| Formula | Space group | System | Theory | Result |
|---|---|---|---|---|
| PdBrCl | P21/c | - | r2SCAN+rVV10 | electron mass (at 7° from [101]) 0.83 m_e; electron mass (along b) 0.99 m_e; electron mass (at 11° from [10−1]) 3.9 m_e |
| orthorhombic Ca6Ni2Ag | Immm | - | r2SCAN | electrons outside the atoms per formula unit 0.86 |
| low-temperature monoclinic barium bismuthate | P2_1/c | (001) biaxial strain, ε = +1% | HSE06 | calculated smallest direct gap 1.748 eV |
| rhombohedral Ni(OH)F | R3m | - | HSE06 | calculated band gap 5.38 eV |